First-principles data

r²SCAN run on Ir2SrAs2 (P4/nmm), (100) surface plane finished: surface energy = 0.7 J/m2
r²SCAN+rVV10 run on AgZn2InTe4 (I-42m), (101) surface finished: surface energy = 0.5 J/m2
r²SCAN run on Al2FeRe2Ti (C2/m), (110) surface plane finished: surface energy = 2.3 J/m2
HSE06 run on V3Mo3Al (P-1), (010) surface, 11.3 Å film (remark: doubtful: it includes the strain energy of another functional's geometry) finished: surface energy = 2.8 J/m2
r²SCAN run on calcium thioaluminate (CaAl2S4) (Fddd), (012) surface plane finished: surface energy = 0.5 J/m2
r²SCAN run on LuYO2(O2) (Cm), (010) surface, ending in LuYO2(O2) over LuYO2(O2) finished: surface energy = 1.5 J/m2
r²SCAN+rVV10 run on rock salt strontium telluride (Fm-3m), (210) surface plane, outermost layer a half layer of SrTe, subsurface SrTe finished: surface energy = 0.7 J/m2
LDA run on Al4FeSc2Ge2 (I4/mmm), (101) surface plane, 7.8 Å slab (remark: doubtful: it includes the strain energy of another functional's geometry) finished: surface energy = 1.7 J/m2